Computed values

crystal  space group  functional  remark  result
ordered ZnSe0.2S0.8  P3m1, no. 156  r2SCAN  signs depend on the cell's orientation  Pockels coefficient (r33) 2.03 pm/V; Pockels coefficient (r13) -0.94 pm/V; Pockels coefficient (r51) -0.91 pm/V; Pockels coefficient (r22) 0.04 pm/V
CrZn3N4  Pmn21, no. 31  r2SCAN  signs depend on the cell's orientation  Pockels coefficient (r23) -2.06 pm/V; Pockels coefficient (r42) -1.49 pm/V; Pockels coefficient (r13) -1.49 pm/V; Pockels coefficient (r51) -1.41 pm/V; Pockels coefficient (r33) 1.04 pm/V
ordered Mg0.5Cd0.5Te0.25Se0.75  C2, no. 5  r²SCAN and r²SCAN+rVV10  signs depend on the cell's orientation  Pockels coefficient (r63) 1.28 pm/V; Pockels coefficient (r22) -0.03 pm/V
WZr3N6  Cmc21, no. 36  r2SCAN  signs depend on the cell's orientation  Pockels coefficient (r23) -3.81 pm/V; Pockels coefficient (r33) 3.36 pm/V; Pockels coefficient (r42) -2.03 pm/V; Pockels coefficient (r13) -1.35 pm/V; Pockels coefficient (r51) -1.05 pm/V
ullmannite-type IrBiS  -  r2SCAN  signs depend on the cell's orientation  Pockels coefficient (r41) 1.24 pm/V
Bi2Sr6O11  P1, no. 1  r2SCAN  signs depend on the cell's orientation  Pockels coefficient (r31) 1.13 pm/V; Pockels coefficient (r43) 0.99 pm/V; Pockels coefficient (r32) 0.93 pm/V; Pockels coefficient (r41) -0.87 pm/V; Pockels coefficient (r63) -0.65 pm/V; Pockels coefficient (r22) -0.48 pm/V